* Ba3V2O8 in R-3m, interstitial H: r²SCAN with HSE06 band edges (remark: further charges may be stable) emission width at 300 K (hole capture at charge 0) 0.73 eV